{"formula": "MgZnO₂", "sg": "R3̄m, rhombohedral", "xc": "r2SCAN+rVV10", "cell volume V (hexagonal axes) [Å³]": 113.2, "number of formula units Z": 3, "volume per atom [Å³]": 9.430}
{"formula": "TlMgPuBr₆", "sg": "P3̄1c, trigonal", "xc": "r2SCAN+rVV10", "cell volume V [Å³]": 620.1, "number of atoms in the cell": 18}
{"formula": "PtPd₂NiSiGe₃", "sg": "Pm, monoclinic", "xc": "PBE", "cell volume V [Å³]": 126.5, "number of formula units Z": 1}
{"formula": "YbP₂O₆", "sg": "Cc, monoclinic", "xc": "r2SCAN", "cell volume V [Å³]": 956.9, "number of formula units Z": 8}
{"formula": "MgMn₅As₄", "sg": "Ima2, orthorhombic", "xc": "r2SCAN", "cell volume V [Å³]": 854.4, "number of formula units Z": 4}
{"formula": "Rb₂YScS₄", "sg": "P2/m, monoclinic", "xc": "optB88-vdW", "cell volume V (Z = 1) [Å³]": 205.2}
{"formula": "Rh4Ni", "sg": "R-3m", "xc": "PBEsol", "cell volume V (hexagonal axes) [Å³]": 194.6, "number of formula units Z": 3, "volume per atom [Å³]": 12.98}
{"formula": "Ge₃Si", "sg": "P4̄m2, tetragonal", "xc": "PET-OMat-S (machine-learned potential)", "cell volume V (4 atoms) [Å³]": 91.47}
{"formula": "La₂MgPd₃Ge₄", "sg": "P4̄m2, tetragonal", "xc": "r2SCAN", "cell volume V (Z = 1) [Å³]": 200.6}
{"formula": "Fe3CoNi2", "sg": "P3m1", "xc": "PET-OMat-S (machine-learned potential)", "cell volume V (Z = 1) [Å³]": 63.38}
{"formula": "YLuTi₂N₂O₄", "sg": "C2, monoclinic", "xc": "PBEsol", "cell volume V [Å³]": 224.1, "number of formula units Z": 2}
{"formula": "Pt₃Si₂", "sg": "P3̄m1, trigonal", "xc": "SCAN", "cell volume V [Å³]": 77.82, "number of formula units Z": 1}
{"formula": "manganous sulfide", "sg": "P6₃/mmc, hexagonal", "xc": "PBEsol", "cell volume V [Å³]": 53.64, "number of formula units Z": 2}
{"formula": "MnNiZnCd₅", "sg": "Amm2, orthorhombic", "xc": "PET-OMat-S (machine-learned potential)", "cell volume V [Å³]": 281.4, "number of atoms in the cell": 16, "volume per atom [Å³]": 17.59}
{"formula": "HfVMn", "sg": "Imma, orthorhombic", "xc": "r2SCAN", "cell volume V [Å³]": 192.0, "number of atoms in the cell": 12}
{"formula": "BaAs₂O₄", "sg": "R3̄m, rhombohedral", "xc": "MACE-MPA-0+D3(BJ) (machine-learned potential)", "cell volume V (hexagonal axes) [Å³]": 357.4, "number of atoms in the cell": 21}